Simulation summary

Q: What does r²SCAN give for Sb (space group P6$_3$/mmc, No. 194) (remark: doubtful)?
A: The conventional cell volume is 54.13 Å³ and the number of atoms in the cell is 2.

Task: estimate the rev-vdW-DF2 result for Ti2Rh2GaAl (space group P-6m2).
Answer: volume of the conventional unit cell (6 atoms) 88.31 Å³

Q: What does r²SCAN give for zirconium platinum arsenide (Zr$_2$PtAs$_2$) (space group P6$_3$/mmc, No. 194)?
A: The unit-cell volume is 191.9 Å³ and the number of atoms in the cell is 10.

Task: estimate the GGA-PBEsol result for intermetallic NiAg$_2$CuIr$_3$ (space group Cm, No. 8).
Answer: unit cell volume 193.9 Å³ and number of formula units Z 2

Q: What does r²SCAN+U give for nickel manganese fluoride (NiMn$_2$F$_6$) (space group C2/c, No. 15)?
A: The volume of the conventional unit cell (36 atoms) is 419.4 Å³.

Task: estimate the GGA-PBE result for B2AlP2As (space group P3m1).
Answer: unit cell volume 92.17 Å³, number of atoms in the cell 6 and volume per atom 15.36 Å³

Q: What does WC give for LuGeSi (space group Cmcm, No. 63)?
A: The unit cell volume (Z = 4) is 225.2 Å³ and the volume per atom is 18.77 Å³.

Q: What does PET-OMat-S+D3(BJ) (machine-learned potential) give for CdZnS2 (space group P3m1)?
A: The unit cell volume is 88.92 Å³ and the number of formula units Z is 1.

Task: estimate the HISS result for beta-Co$_2$As$_2$O$_7$.
Answer: unit cell volume (Z = 2) 260.1 Å³

Task: estimate the LDA result for Ga$_2$SbBi (space group I-42d, No. 122).
Answer: cell volume 464.9 Å³ and number of formula units Z 4

Q: What does GGA-PBEsol give for cesium chromium selenide (Cs$_4$CrSe$_4$) (space group I-42m, No. 121)?
A: The unit cell volume (18 atoms) is 703.1 Å³.

Task: estimate the r²SCAN result for intermetallic Fe$_2$WGa (space group Fm-3m, No. 225).
Answer: unit cell volume 205.8 Å³, number of atoms in the cell 16 and volume per atom 12.86 Å³